HSE predicts that B on the Si site paired with P on the Si site in zinc blende Si0.5Ge0.5 (long-range-ordered alloy) (remark: B_Si–P_Si(0) can rearrange into a lower defect; shallow levels aren't counted) has a sole stable charge state q of 0 e.

HSE predicts that Ag on the Cd site paired with Ga on the Cd site in CdTe (remark: shallow levels aren't counted) has a sole stable charge state q of 0 e.